We ran r2SCAN meta-GGA on Mn5Fe5Ga2 (C2/m) and found that its energy above hull is 103 meV/atom, its cohesive energy is 3.77 eV/atom, its states at Fermi level is 0.52 per eV per atom, its unenhanced Sommerfeld coefficient is 14.8 mJ/(mol K²) and its density is 7.36 g/cm³.
When tetragonal Ba2Cs2OTe2 (I4/mmm, No. 139) is calculated with a learned potential, harmonic, at constant volume, without any electrons' part, on a structure that the potential relaxed and DFT didn't, the harmonic heat capacity at 298 K by a learned potential is 170.1 J/(mol K).